Simulation summary

| crystal | symmetry | system | method | remark | result |
|---|---|---|---|---|---|
| monoclinic SeS2 (selenium disulfide) | C2, monoclinic | uniaxially strained by +0.5% along [010] | r2SCAN+D3(BJ) | - | energy relative to the unstrained cell -0.001 meV/atom; uniaxial stress, positive in tension 0.031 GPa |
| TeSe2 | C2 | -2.25% biaxial strain in the (010) plane | DFT-LDA | doubtful: it relaxed to a cell whose proportions differ from the given one's by over 8% | energy relative to the unstrained cell 8.583 meV/atom; mean in-plane stress, positive in tension -2.393 GPa |
| monoclinic Al2SSe2 | Cc, monoclinic | +2% biaxial strain in (010), no Poisson relaxation | r2SCAN meta-GGA | - | energy relative to the unstrained cell 4.949 meV/atom; mean in-plane stress, positive in tension 1.562 GPa |
| cubic SrB6 (strontium hexaboride) | Pm-3m, cubic | -2.25% axial strain along [110] at fixed cross-section | r2SCAN meta-GGA | - | energy relative to the unstrained cell 5.321 meV/atom; uniaxial stress, positive in tension -7.180 GPa |
| Sr6Pt2Au | P-31m | -2.4% biaxial strain in the (0001) plane | PET-MAD-S 1.6 (machine-learned potential) | - | energy relative to the unstrained cell 6.721 meV/atom; mean in-plane stress, positive in tension -1.183 GPa |
| alpha-quartz germania | P3121, trigonal | +1.5% biaxial strain parallel to (0001) | r2SCAN+D3(BJ) | - | energy relative to the unstrained cell 1.400 meV/atom; mean in-plane stress, positive in tension 1.101 GPa |
| orthorhombic Cr2InB2 | Cmmm, orthorhombic | +4.5% axial strain along [010] at fixed cross-section | SevenNet-l3i5 (machine-learned potential) | - | energy relative to the unstrained cell 11.26 meV/atom; uniaxial stress, positive in tension 6.610 GPa |
| trigonal HfPt2Se5Te | P3m1, trigonal | -0.75% biaxial strain parallel to (0001) | r2SCAN+rVV10 | - | energy relative to the unstrained cell 1.266 meV/atom; mean in-plane stress, positive in tension -1.188 GPa |
| tetragonal zircon BVO | I41/amd, tetragonal | -1.6% biaxial strain parallel to (001) | DFT-LDA | - | energy relative to the unstrained cell 4.815 meV/atom; mean in-plane stress, positive in tension -3.543 GPa |
| 1T-hafnium disulfide | P-3m1, trigonal | uniaxially strained by +3% along [1-100] | MACE-MPA-0+D3(BJ) (machine-learned potential) | - | energy relative to the unstrained cell 8.377 meV/atom; uniaxial stress, positive in tension 4.086 GPa |
| LiNbO3-type zinc metatitanate | - | +1.5% biaxial strain parallel to (0001) | DFT (PBEsol) | - | energy relative to the unstrained cell 5.345 meV/atom; mean in-plane stress, positive in tension 5.548 GPa |
| trigonal In2GaAsSb2 | P3m1, trigonal | +1.5% biaxial strain parallel to (0001) | SG4 | - | energy relative to the unstrained cell 3.940 meV/atom; mean in-plane stress, positive in tension 1.410 GPa |
| monoclinic ordered Sn0.1Si0.3Ge0.6 | Cm, monoclinic | strained +2.25% in shear between [010] and [100] | r2SCAN meta-GGA | - | energy relative to the unstrained cell 1.564 meV/atom; shear stress 0.967 GPa |
| FePd8Cu2 | C2/m | -2% biaxial strain in the (001) plane | MACE-MPA-0 (machine-learned potential) | - | energy relative to the unstrained cell 9.155 meV/atom; mean in-plane stress, positive in tension -5.114 GPa |
| rhombohedral SnZnS2 | R3m, rhombohedral | +1.5% biaxial strain in (0001), no Poisson relaxation | rev-vdW-DF2 | - | energy relative to the unstrained cell 3.778 meV/atom; mean in-plane stress, positive in tension 1.626 GPa |
| trigonal NaLiTa2S4 | P-3m1, trigonal | -1% biaxial strain parallel to (0001) | mBEEF | - | energy relative to the unstrained cell 2.612 meV/atom; mean in-plane stress, positive in tension -2.523 GPa |